Calculated properties

Compound  Space group  Theory  Enthalpy of formation [eV atom⁻¹]
Ca2PdO4  Pbam, orthorhombic  r2SCAN  -2.14
Pb3BrCl5  C2/m  r²SCAN+rVV10  -1.31
Ba2Pd3In5  Ibam, orthorhombic  r2SCAN  -0.63
Ca3Ga3Ge2TaO14  P321, trigonal  HSE06  -2.44